Computed values

crystal	space group	theory	remark	result
CuNaTe	P4/nmm	r2SCAN + SOC	-	S (undoped, 600 K) -572 uV/K; S (undoped, 900 K) -407 uV/K
Fe2P-type Pt2Ge	P-62m	r2SCAN + SOC	The undoped crystal's own electrons and holes change the coefficient by 10 μV/K or more up to 10²¹ per cm³ at 300 K, up to 10²¹ at 600 K and up to 10²¹ at 900 K, and the second set's often at heavier doping and lower temperature too. Those values hang on the overlap, and on giving electrons and holes the same relaxation time. HSE06 gives these bands no gap	Seebeck tensor component S$_{aa}$ at room temperature without doping 2 uV/K; Seebeck tensor component S$_{aa}$ at 600 K without doping 4 uV/K; Seebeck tensor component S$_{aa}$ at 900 K without doping 5 uV/K; Seebeck coefficient along c at zero doping and T = 300 K 4 uV/K; Seebeck coefficient along c at zero doping and T = 600 K 8 uV/K; Seebeck coefficient along c at zero doping and T = 900 K 12 uV/K
PtS$_{2}$ (platinum disulfide)	R$\bar{3}$m	HSE06 + SOC	-	S (undoped, 900 K) -447 uV/K
Al$_{3}$C$_{3}$Sc	P6$_{3}$/mmc	HSE06 + SOC	-	Seebeck tensor component S$_{aa}$ at 600 K without doping -509 uV/K; Seebeck tensor component S$_{aa}$ at 900 K without doping -381 uV/K; Seebeck coefficient along c at zero doping and T = 600 K 477 uV/K; Seebeck coefficient along c at zero doping and T = 900 K 337 uV/K
Hf$_{2}$NiS$_{4}$	Cm	r2SCAN + SOC	The undoped crystal's own electrons and holes change the coefficient by 10 μV/K or more up to 10¹⁸ per cm³ at 300 K, up to 10¹⁹ at 600 K and up to 10²⁰ at 900 K, and the second set's often at heavier doping and lower temperature too. Those values, of which some even have their sign reversed, hang on the gap, and on giving electrons and holes the same relaxation time. r2SCAN usually makes a gap too narrow. HSE06 gives these bands a gap of 0.88 eV	S (undoped, 300 K) 18 uV/K; S (undoped, 600 K) -36 uV/K; S (undoped, 900 K) -54 uV/K
Ag$_{3}$P$_{11}$	Cm	r2SCAN + SOC	The undoped crystal's own electrons and holes change the coefficient by 10 μV/K or more up to 10¹⁸ per cm³ at 900 K, and the second set's often at heavier doping and lower temperature too. Those values hang on the gap, and on giving electrons and holes the same relaxation time. r2SCAN usually makes a gap too narrow. HSE06 gives these bands a gap of 1.44 eV	S (undoped, 600 K) 185 uV/K; S (undoped, 900 K) 127 uV/K
Au$_{2}$P$_{4}$Sr	Fddd	r2SCAN + SOC	The undoped crystal's own electrons and holes change the coefficient by 10 μV/K or more up to 10¹⁸ per cm³ at 300 K, up to 10¹⁹ at 600 K and up to 10²⁰ at 900 K, and the second set's often at heavier doping and lower temperature too. Those values hang on the gap, and on giving electrons and holes the same relaxation time. r2SCAN usually makes a gap too narrow. HSE06 gives these bands a gap of 0.45 eV	Seebeck coefficient along c at zero doping and T = 300 K -510 uV/K; Seebeck coefficient along c at zero doping and T = 600 K -382 uV/K; Seebeck coefficient along c at zero doping and T = 900 K -330 uV/K
Ag$_{2}$GeHgS$_{2}$Te$_{2}$	C2	HSE06 + SOC	-	Seebeck coefficient S of the undoped material in its most conductive direction at 600 K -388 uV/K; Seebeck coefficient S of the undoped material in its most conductive direction at 900 K -277 uV/K; 600 K undoped thermopower along the axis of second-highest σ -404 uV/K; 900 K undoped thermopower along the axis of second-highest σ -294 uV/K; thermoelectric power of the undoped crystal along its least conducting principal axis at 600 K -496 uV/K; thermoelectric power of the undoped crystal along its least conducting principal axis at 900 K -335 uV/K